First-principles data

Formula; Symmetry; Functional; Remark; Result
V₄CoNi₃Cu₄; P4mm; DFT-r2SCAN; -; magnetic moment 0.00 μB/formula unit
CsCl-type PdIn; -; DFT-PBEsol; -; total spin moment 0.00 μB/formula unit
Na6Fe5Ag2O10; P1; PBE+U; another spin order may be lower; magnetic moment 2.00 μB/formula unit
CdNpMoO₆; P4₂nm; r2SCAN+U; -; total magnetic moment 3.00 μB/formula unit
Ho₂LuNi₂; C2/m; DFT-r2SCAN; "4f moments left out; the magnetic order is undecided"; total spin moment 0.24 μB/formula unit
Ir₂MnGa; P4/mmm; LDA (VWN); other calculations of this phase find no net moment; total spin moment 4.17 μB/formula unit
(CPSF₆)(C₂PF₆)(C₂SF₆)₁₄; Pm; r2SCAN+rVV10; -; total magnetic moment 0.00 μB/formula unit
RhCo₃Ni₂Cu₆; I4/mmm; DFT (LDA); another spin order may be lower; magnetic moment 6.29 μB per formula unit
InOBr; Pmmn; DFT-PBE; -; magnetic moment 0.00 μB per formula unit
TiN; -; r2SCANh; -; magnetic moment per formula unit 0.00 μB
CaNb₆Ga; Cmcm; DFT-r2SCAN; the magnetic order is undecided; net moment 0.09 μB/formula unit
CrPt₉Ag₂; P4/mmm; DFT-PBEsol; "doubtful; another spin order may be lower"; total spin moment 2.68 μB per formula unit
SiNH; R3m; r2SCAN+rVV10; -; net moment 0.00 μB/formula unit
Mg₃MnSe₂Te₂; R3m; DFT-PBEsol; not the ground state; total spin moment per formula unit 5.00 μB
Li2Pt3B; P4332; DFT-r2SCAN; -; net magnetic moment 0.00 μB per formula unit
Ti₃Cu₂In₃; P-62m; TM; -; total spin moment 0.72 μB per formula unit
WPt; P4/mmm; DFT-r2SCAN; -; net moment 0.00 μB/formula unit
Na₁₂LiIn₆; R-3; r2SCAN+rVV10; -; magnetic moment 0.00 μB per formula unit
In₂Hf₅N₃; R-3m; DFT-r2SCAN; -; total magnetization 0.00 μB per formula unit
NaCl3; Pm-3n; DFT-r2SCAN; -; magnetic moment 0.00 μB/formula unit
Hf(TeO₃)₂; Pa-3; r2SCAN+rVV10; -; net moment per formula unit 0.00 μB
Na4ZnUO6; P3112; DFT-r2SCAN; -; total spin moment per formula unit 0.00 μB
Zn₂TeS; P-4m2; r2SCAN+rVV10; -; total spin moment 0.00 μB per formula unit
TiNi₆Si; Fm-3m; DFT-r2SCAN; -; magnetic moment 0.00 μB/formula unit